r²SCAN+rVV10 run on Fr3TlAs2 (space group #72) finished: cell volume (Z = 4) = 1019 Å³
r²SCAN run on Hf3Co2Si3 (space group #63) finished: cell volume = 480.3 Å³, number of atoms in the cell = 32
PET-OMat-S (machine-learned potential) run on Sc3SnN (space group #221) finished: cell volume = 88.96 Å³, number of formula units Z = 1
PET-OMat-S (machine-learned potential) run on MgAuCuSn (space group #216) finished: cell volume = 294.1 Å³, number of formula units Z = 4